{"compound": "Zn2GeSiSb4", "space_group": "I-4", "method": "r2SCAN+rVV10", "volume of the unit cell [Å³]": 441.3, "number of formula units Z": 2}
{"compound": "GaAl3P3As", "space_group": "Pmm2", "method": "GFN1-xTB (tight binding)", "volume of the unit cell [Å³]": 173.3, "number of formula units Z": 1}
{"compound": "TlGeBrF6", "space_group": "P1", "method": "r2SCAN meta-GGA", "volume of the unit cell (9 atoms) [Å³]": 138.3}
{"compound": "MgZn2O3", "space_group": "Pmm2", "method": "r2SCAN meta-GGA", "volume of the unit cell (Z = 2) [Å³]": 141.6}
{"compound": "Ca2SbCl", "space_group": "P3m1", "method": "DFT-LDA", "volume of the unit cell (4 atoms) [Å³]": 127.2}
{"compound": "B11 TiAg", "space_group": "P4/nmm", "method": "revTPSS", "volume of the unit cell (4 atoms) [Å³]": 66.88}
{"compound": "Ba2Nb2O7", "space_group": "C2/m", "method": "SevenNet-l3i5 (machine-learned potential)", "volume of the unit cell [Å³]": 468.2, "number of formula units Z": 2}
{"compound": "Ca8Zn6CdIn", "space_group": "Cmmm", "method": "r2SCAN meta-GGA", "volume of the unit cell [Å³]": 812.9, "number of formula units Z": 2}
{"compound": "MgSc2Al", "space_group": "Fm-3m", "method": "rSCAN", "volume of the unit cell (16 atoms) [Å³]": 332.3, "volume per atom [Å³]": 20.77}
{"compound": "Mg2GeSiN4", "space_group": "I-42m", "method": "r2SCAN meta-GGA", "volume of the unit cell [Å³]": 176.6, "number of atoms in the cell": 16}
{"compound": "Ti2V2Si2C", "space_group": "Cm", "method": "r2SCAN meta-GGA", "volume of the unit cell (Z = 2) [Å³]": 186.0}
{"compound": "KCdUTe3", "space_group": "P21/m", "method": "r2SCAN+rVV10", "volume of the unit cell [Å³]": 437.3, "number of formula units Z": 2}
{"compound": "α-Bi2SeO5", "space_group": "Aem2", "method": "rVV10", "volume of the unit cell (64 atoms) [Å³]": 1051, "volume per atom [Å³]": 16.43}
{"compound": "Ag2SO3", "space_group": "P21/c", "method": "r2SCAN meta-GGA", "volume of the unit cell [Å³]": 351.4, "number of formula units Z": 4}
{"compound": "As2S3", "space_group": "C2/m", "method": "PET-OMat-S+D3(BJ) (machine-learned potential)", "volume of the unit cell [Å³]": 416.1, "number of formula units Z": 4}
{"compound": "Ge5Si", "space_group": "I-4m2", "method": "rSCAN", "volume of the unit cell [Å³]": 268.5, "number of formula units Z": 2}